First-principles data

crystal; symmetry; method; remark; Curie Weiss temperature [K]
rhombohedral CaNiPd₃O₈; R-3m, rhombohedral; r²SCAN+U; -; -10
monoclinic Sr₂GdMoO₆; P2₁/c, monoclinic; r²SCAN+U; -; -3.6
monoclinic MnCrF₄; P2₁/c, monoclinic; r²SCAN+U; -; -7.8
trigonal NaLiMnSe₂; P3m1, trigonal; DFT-r2SCAN; -; -374
monoclinic Sr₂Co₂P₂N; C2/m, monoclinic; DFT-r2SCAN; The state that began with all its spins parallel has moments of quite other sizes, and lies 22 meV per spin above this order in r2SCAN, which is far less than in the model. So its spins don't follow the model, and none of these values can be relied on; -586
monoclinic Li₃FeO₄; P2/c, monoclinic; r²SCAN+U; -; -97
monoclinic CuMg(SeO₄)₂; P2₁/c, monoclinic; r²SCAN+U; -; -29
rhombohedral Rb₃In₃RuO₈; R-3m, rhombohedral; DFT-r2SCAN; -; -1.9
orthorhombic NbVFe; Imma, orthorhombic; DFT-r2SCAN; -; 310
monoclinic LiTlIrF₆; C2/c, monoclinic; DFT-r2SCAN; Some of its fitted couplings may be false, so none of these values can be relied on; -1.3
orthorhombic EuCuScS₃; Cmcm, orthorhombic; r²SCAN+U; -; 16
monoclinic Ag₃MnO₄; C2/c, monoclinic; r²SCAN+U; -; 16